{"compound": "LaCuBi2", "space_group": "P4/nmm", "method": "r2SCAN+rVV10", "remark": "metallic, and in good metals electrons carry most of the heat", "longitudinal sound speed [km/s]": 3.24, "transverse sound speed [km/s]": 1.69, "mean sound speed [km/s]": 1.90, "Debye temperature [K]": 190, "minimum lattice thermal conductivity [W/(m K)]": 0.42}